Calculated properties

* KWTeO6 [P-31c]: r²SCAN magnetic moment per formula unit 0.00 μB
* rubidium chloride [Pm-3m]: r2SCAN+rVV10 magnetic moment per formula unit 0.00 μB
* Ni5GaAs [P4/mmm]: r²SCAN magnetic moment per formula unit 0.00 μB
* Li4Fe3NiO8 [R-3m]: PBE+U (remark: another spin order may be lower) magnetic moment per formula unit 16.0 μB
* MgCrO2 [P4/mmm]: HSE (remark: not the ground state; doubtful: it relaxed to a cell whose proportions differ from the given one's by over 8%) magnetic moment per formula unit 4.0 μB
* Hf2B2C [R-3m]: r²SCAN magnetic moment per formula unit 0.00 μB
* In2(CH3)4(B12H12) [C2/m]: r2SCAN+rVV10 magnetic moment per formula unit 0.00 μB
* Cs2Pd9Pt4Rh2Te30 [Cm]: r2SCAN+rVV10 magnetic moment per formula unit 0.00 μB
* Pt2AgIn [P4/mmm]: r²SCAN magnetic moment per formula unit 0.00 μB
* CoNi2Cd [P4/mmm]: PBEsol+SOC (remark: another spin order may be lower) magnetic moment per formula unit 2.63 μB
* LaAlF6 [R-3]: r2SCAN+rVV10 magnetic moment per formula unit 0.00 μB
* RbNiVS3 [P21/m]: r²SCAN magnetic moment per formula unit 0.25 μB
* KAgP2O6 [P21/c]: HSE magnetic moment per formula unit 0.00 μB
* V4Si5As3 [P4mm]: r²SCAN magnetic moment per formula unit 0.00 μB
* FePt4Ni3 [P-4m2]: DFT-LDA (remark: another spin order may be lower) magnetic moment per formula unit 5.78 μB
* vanadium(III) oxychloride [Pmmn]: B3LYP (remark: it relaxed far from the starting structure; in its own antiferromagnetic order) magnetic moment per formula unit 0.00 μB
* Ba2Bi2O5 [Pbam]: r2SCAN+rVV10 magnetic moment per formula unit 0.00 μB
* MnCo5Sb [P4/mmm]: PBEsol+SOC magnetic moment per formula unit 0.20 μB
* CuHg2InS4 [I-42m]: HSE magnetic moment per formula unit 0.00 μB
* CrFe2Ir9 [P-3m1]: vdW-DF-cx (remark: another spin order may be lower) magnetic moment per formula unit 7.02 μB
* Ta2MnFe [Fm-3m]: GGA-PBEsol (remark: other calculations of this phase find no net moment) magnetic moment per formula unit 0.79 μB
* Ni3Au2 [R-3m]: GGA-PBEsol (remark: another spin order may be lower) magnetic moment per formula unit 1.61 μB
* NbV3CN3 [P3m1]: TPSS (remark: another spin order may be lower) magnetic moment per formula unit 1.86 μB
* RbPO3 [Immm]: r²SCAN magnetic moment per formula unit 0.00 μB
* tricopper silicide [P63/mmc]: r²SCAN magnetic moment per formula unit 0.00 μB
* CdZr(BO3)2 [R-3]: r2SCAN+rVV10 magnetic moment per formula unit 0.00 μB
* YCr2Si2 [I4/mmm]: LDA (VWN) magnetic moment per formula unit 0.00 μB
* MoRuB4 [Pmma]: r²SCAN magnetic moment per formula unit 0.00 μB
* Fe5RhGa6 [Cmmm]: r²SCAN magnetic moment per formula unit 1.69 μB
* RuGa3 [P42/mnm]: r²SCAN magnetic moment per formula unit 0.00 μB
* Mg3In4Ga [I4/mmm]: r²SCAN magnetic moment per formula unit 0.00 μB
* Mn2Co3Ga [P-3m1]: SOGGA (remark: other calculations of this phase find no net moment) magnetic moment per formula unit 8.00 μB